| Formula | Symmetry | Method | Result |
|---|---|---|---|
| Ta2Nb3Ru intermetallic | Cmmm | r2SCAN | ε2 at 0.5 eV excluding the intraband (Drude) term 76; ε2 at 0.75 eV excluding the intraband (Drude) term 51; ε2 at 1 eV excluding the intraband (Drude) term 45; ε2 at 1.25 eV excluding the intraband (Drude) term 40; ε2 at 1.5 eV excluding the intraband (Drude) term 33; ε2 at 2 eV excluding the intraband (Drude) term 29 |
| V3Cr2Al | P4/mmm | r2SCAN | ε2 at 3 eV excluding the intraband (Drude) term 29; ε2 at 5 eV excluding the intraband (Drude) term 8.6 |
| W2Ga2Al7 intermetallic | C2/m | r2SCAN | ε2 at 3 eV excluding the intraband (Drude) term 21; ε2 at 5 eV excluding the intraband (Drude) term 18 |
| Ba6Zn5Ga intermetallic | Cmmm | r2SCAN | ε2 at 3 eV excluding the intraband (Drude) term 3.5; ε2 at 5 eV excluding the intraband (Drude) term 2.9 |
| Au6GaGe | P-1 | r2SCAN | ε2 at 0.5 eV excluding the intraband (Drude) term 71; ε2 at 0.75 eV excluding the intraband (Drude) term 59; ε2 at 1 eV excluding the intraband (Drude) term 38; ε2 at 1.25 eV excluding the intraband (Drude) term 31; ε2 at 1.5 eV excluding the intraband (Drude) term 33; ε2 at 2 eV excluding the intraband (Drude) term 22 |
| HfIr2Cu intermetallic | P4/mmm | r2SCAN | ε2 at 0.5 eV excluding the intraband (Drude) term 53; ε2 at 0.75 eV excluding the intraband (Drude) term 30; ε2 at 1 eV excluding the intraband (Drude) term 17; ε2 at 1.25 eV excluding the intraband (Drude) term 20; ε2 at 1.5 eV excluding the intraband (Drude) term 27; ε2 at 2 eV excluding the intraband (Drude) term 31 |
| Sc4SnGeC | Cmcm | r2SCAN | ε2 at 3 eV excluding the intraband (Drude) term 12; ε2 at 5 eV excluding the intraband (Drude) term 9.1 |
| PdRhSe3 (palladium rhodium selenide) | R-3 | r2SCAN | ε2 at 3 eV excluding the intraband (Drude) term 15; ε2 at 5 eV excluding the intraband (Drude) term 3.7 |
| MgHfB4 (magnesium hafnium boride) | Immm | r2SCAN | ε2 at 0.5 eV excluding the intraband (Drude) term 4.4; ε2 at 0.75 eV excluding the intraband (Drude) term 7.9; ε2 at 1 eV excluding the intraband (Drude) term 12; ε2 at 1.25 eV excluding the intraband (Drude) term 14; ε2 at 1.5 eV excluding the intraband (Drude) term 17; ε2 at 2 eV excluding the intraband (Drude) term 14 |
| BaIrN (barium iridium nitride) | P42/mmc | r2SCAN | ε2 at 0.5 eV excluding the intraband (Drude) term 12; ε2 at 0.75 eV excluding the intraband (Drude) term 7.6; ε2 at 1 eV excluding the intraband (Drude) term 6.6; ε2 at 1.25 eV excluding the intraband (Drude) term 8.6; ε2 at 1.5 eV excluding the intraband (Drude) term 8.9; ε2 at 2 eV excluding the intraband (Drude) term 4.2 |
| Ta3NbGa2C2 (tantalum niobium gallium carbide) | P3m1 | r2SCAN | ε2 at 3 eV excluding the intraband (Drude) term 18; ε2 at 5 eV excluding the intraband (Drude) term 9.7 |
| SrAu intermetallic | Cmcm | r2SCAN | ε2 at 0.5 eV excluding the intraband (Drude) term 14; ε2 at 0.75 eV excluding the intraband (Drude) term 30; ε2 at 1 eV excluding the intraband (Drude) term 30; ε2 at 1.25 eV excluding the intraband (Drude) term 16; ε2 at 1.5 eV excluding the intraband (Drude) term 12; ε2 at 2 eV excluding the intraband (Drude) term 5.6 |